First-principles data

Calculations on Am1 O5 Te1 (P-1) with r2SCAN shifted to the HSE06 gap yield a calculated onset–gap separation (E_onset − E_gap) of 0.11 eV, a direct absorption edge (α = 10 μm⁻¹) of 2.63 eV, a direct absorption coefficient at 589 nm of 0.00 per μm and an ideal solar conversion efficiency of a 0.5 micron thick PV cell without phonon-assisted absorption of 12.8 %.
With r2SCAN+rVV10 shifted to the HSE06 gap, we obtain for Ca1 S2 Sn1 (P2_1/m) a calculated onset–gap separation (E_onset − E_gap) of 0.08 eV, a direct absorption edge (α = 10 μm⁻¹) of 1.99 eV, a direct absorption coefficient at 589 nm of 12 per μm and an ideal solar conversion efficiency of a 0.5 micron thick PV cell without phonon-assisted absorption of 24.3 %.
Calculations on Au1 Rb1 Te3 U1 (Cmcm) with r2SCAN+rVV10 shifted to the HSE06 gap yield a calculated onset–gap separation (E_onset − E_gap) of 0.43 eV, a direct absorption coefficient at 589 nm of 6.4 per μm and an ideal solar conversion efficiency of a 0.5 micron thick PV cell without phonon-assisted absorption of 20.2 %.
Calculations on Cl7 Cu1 Rb2 (I4/mmm) with r2SCAN+rVV10 shifted to the HSE06 gap yield a calculated onset–gap separation (E_onset − E_gap) of 0.00 eV, a direct absorption edge (α = 10 μm⁻¹) of 1.79 eV and an ideal solar conversion efficiency of a 0.5 micron thick PV cell without phonon-assisted absorption of 28.3 %.
Calculations on Eu1 F6 K2 (Immm) with r2SCAN shifted to the HSE06 gap yield a calculated onset–gap separation (E_onset − E_gap) of 0.01 eV, a direct absorption edge (α = 10 μm⁻¹) of 1.32 eV and an ideal solar conversion efficiency of a 0.5 micron thick PV cell without phonon-assisted absorption of 31.5 %.
With r2SCAN shifted to the HSE06 gap, we obtain for Na2 Pd3 S4 (Fddd) a calculated onset–gap separation (E_onset − E_gap) of 0.39 eV, a direct absorption edge (α = 10 μm⁻¹) of 2.20 eV, a direct absorption coefficient at 589 nm of 4.6 per μm and an ideal solar conversion efficiency of a 0.5 micron thick PV cell without phonon-assisted absorption of 19.3 %.
Calculations on Am1 Ca1 O8 V2 (I-4m2) with r2SCAN shifted to the HSE06 gap yield a calculated onset–gap separation (E_onset − E_gap) of 0.02 eV, a direct absorption edge (α = 10 μm⁻¹) of 2.23 eV, a direct absorption coefficient at 589 nm of 0.00 per μm and an ideal solar conversion efficiency of a 0.5 micron thick PV cell without phonon-assisted absorption of 18.2 %.
With r2SCAN shifted to the HSE06 gap, we obtain for B2 Ba3 N4 (Immm) a calculated onset–gap separation (E_onset − E_gap) of 0.46 eV, a direct absorption coefficient at 589 nm of 0.00 per μm and an ideal solar conversion efficiency of a 0.5 micron thick PV cell without phonon-assisted absorption of 4.5 %.